Simulation summary

[r2SCAN with HSE06 band edges] ScGe on 6H-SiC(000-1) (remark: this method failed its lab check): electron barrier = 1.15 eV, hole barrier = 1.76 eV
[r2SCAN+rVV10 with HSE06 band edges] monolayer MoTe2 on W(110) (remark: this method failed a lab check: a barrier's change between two contacts, against spectra): electron barrier = 0.666 eV, hole barrier = 0.71 eV
[r2SCAN+rVV10 with HSE06 band edges] monolayer SnS2 on Cu3Au(111) (remark: the sheet didn't stay whole; this method failed a lab check: a barrier's change between two contacts, against spectra): electron barrier = 0.222 eV, hole barrier = 2.24 eV
[r2SCAN with HSE06 band edges] Sc/GaN(000-1) (remark: this method failed its lab check): electron barrier = 0.91 eV, hole barrier = 2.25 eV
[r2SCAN+rVV10 with HSE06 band edges] LiCl(001) (rock salt type) covered by W(110): electron barrier = 3.60 eV
[r2SCAN+rVV10 with HSE06 band edges] Rh(110) contact on TbPO4(100) (remark: this method failed a lab check: a barrier's change between two metals on one substrate; 4f levels left out): electron barrier = 3.71 eV, hole barrier = 4.20 eV
[r2SCAN+rVV10 with HSE06 band edges] Pm-3m HoMg(110) on P3121 Te(10-10) (remark: this method failed a lab check: a barrier's change between two metals on one substrate; 4f levels left out): electron barrier = 0.45 eV, hole barrier = -0.04 eV
[r2SCAN with HSE06 band edges] RhBi2/AlGaSb2(001) (remark: this method failed its lab check): electron barrier = 0.59 eV, hole barrier = 0.26 eV